DFT results

formula; symmetry; theory; remark; net magnetic moment [μB/formula unit]
VTaTe₄; P2/m, #10; PBE+D3(BJ); other calculations of this phase find no net moment; 1.37
MnCoNiCd; F4̄3m, #216; LDA+SOC; another spin order may be lower; 4.37